Simulation summary

Within RPBE, a (0 0 1)-oriented tetragonal CdCuTi₂ surface (P4mm) is found to have an adsorption energy of atomic hydrogen at the GGA-RPBE level of -0.22 eV, a RPBE adsorption energy of CH₃ of 1.03 eV and a RPBE-calculated ΔE_ads(H) − ΔE_ads(CH₃) of -1.25 eV.
Within GW (G0W0@PBEsol), rhombohedral ordered Ga₀.₅Al₀.₅N (R3m) (at p = 3 GPa) is found to have a theoretical band-gap energy of 4.24 eV.
tetragonal rutile SnO₂ (at p = 6 GPa) was studied in DFT (PBEsol), where its ΔV/V0 equals -2.931 %.
Within PBE0, BeAlBO4 (R3) is found to have a theoretical smallest direct gap of 8.56 eV, a theoretical density of 3.08 g/cm³ and an energy relative to the most stable decomposition products of 33 meV per atom.
Within r2SCANh, monoclinic KSeO₂F (Cc) is found to have a theoretical smallest direct gap of 4.36 eV and a theoretical density of 3.19 g/cm³.
B1 NbC (under biaxial strain of +1.6% in the (111) plane) was studied in DFT (r2SCAN), where its min. optical phonon freq. at Γ (imag. as negative) equals 485.6 cm-1.
Within DFT (PBEsol), a 2D form of SiTe₂ (two monolayers stacked with a 180° twist, tellurium above silicon) is found to have a work function Φ of 4.79 eV.
tetragonal CaNaP (P4/nmm) was studied in DFT (PBEsol), where its theoretical smallest direct gap equals 1.33 eV.
Neutral antisite tantalum on the niobium sublattice (Ta_Nb) (site 1 of 3) in orthorhombic Nb₅TaN₆ (Pmm2) (24-atom supercell, referenced to the pure elements) was studied in optB88-vdW (remark: doubtful: it includes the strain energy of another functional's geometry), where its E_form equals -0.03 eV.
V3Ni12Rh8B6 (Fm-3m) was studied in PBEsol, quasi-harmonic to first order, where its average linear thermal expansion coefficient at 300 K (PBEsol) equals 7.8 10⁻⁶/K, its PBEsol mean coefficient of linear thermal expansion (CLTE) between 300 and 1000 K equals 8.7 10⁻⁶/K, its average Grüneisen parameter at 300 K (PBEsol) equals 1.78 and its thermal pressure coefficient αK_T at 300 K (PBEsol) equals 6.11 MPa/K.
Ba2Rh3PtP4 (C222) was studied in DFT (r2SCAN), where its theoretical density equals 7.47 g/cm³, its energy relative to the most stable decomposition products equals 79 meV per atom, its cohesive energy equals 4.98 eV per atom and its density of states at the Fermi level equals 0.86 per eV per atom.
Within scattering in proportion to the density of states in r2SCAN with spin-orbit coupling, cubic Tb₃PbLiTe₃ (Pm-3m) (temperature: 300) is found to have a thermoelectric power of the undoped compound at 300 K, with relaxation time inversely proportional to the density of states of -23 μV K⁻¹.